r2SCAN predicts that MnPd3Zn12 in P4/mmm has a DOS at E_F of 0.31 per eV per atom.

r2SCAN+rVV10 gives SnAsSe4 in C2/m a DOS at E_F of 0.40 per eV per atom.

r2SCAN gives Zr2Rh6B in Fm-3m a DOS at E_F of 0.66 per eV per atom.

r2SCAN gives Ca2Pd3GeSi4 in P-4m2 a DOS at E_F of 0.30 per eV per atom.

r2SCAN gives Ba2Rh6SnAs in R-3 a DOS at E_F of 0.98 per eV per atom.

r2SCAN gives HoAsSe in Pnma a DOS at E_F of 0.008 per eV per atom.

r2SCAN predicts that Ag3InGa3 in P63/mmc has a DOS at E_F of 0.39 per eV per atom.

r2SCAN predicts that V3GaC2 in P63/mmc has a DOS at E_F of 0.57 per eV per atom.

r2SCAN gives CuAg2Au6 in C2/m a DOS at E_F of 0.26 per eV per atom.

r2SCAN predicts that Nb3NiN in Cmcm has a DOS at E_F of 1.06 per eV per atom.

r2SCAN predicts that Y4ScS5 in I4/mmm has a DOS at E_F of 0.48 per eV per atom.

r2SCAN gives SrPt4Si4 in I422 a DOS at E_F of 0.14 per eV per atom.

r2SCAN gives AuZnAl4 in P4/mmm a DOS at E_F of 0.22 per eV per atom.

r2SCAN gives Ba3Zn2In in P4/mmm a DOS at E_F of 0.68 per eV per atom.

r2SCAN gives SrGa2Al4 in Cmmm a DOS at E_F of 0.39 per eV per atom.

r2SCAN predicts that LaRuIrP2 in P4/nmm has a DOS at E_F of 0.29 per eV per atom.

r2SCAN gives Ta4VSi3 in I4/mcm a DOS at E_F of 0.42 per eV per atom.

r2SCAN+rVV10 predicts that Ni2SbSe2 in P63/mmc has a DOS at E_F of 0.40 per eV per atom.

r2SCAN gives Rh3SnB in R-3m a DOS at E_F of 0.59 per eV per atom.

r2SCAN gives YIrSb in Pnma a DOS at E_F of 0.43 per eV per atom.

r2SCAN+rVV10 predicts that Hf2GaTe in Cmcm has a DOS at E_F of 0.30 per eV per atom.

r2SCAN predicts that RuSb in Pnma has a DOS at E_F of 0.94 per eV per atom.

r2SCAN predicts that CaMg3In2 in C2/m has a DOS at E_F of 0.34 per eV per atom.

r2SCAN+rVV10 gives AgOs2O2Br6 in Cm a DOS at E_F of 0.49 per eV per atom.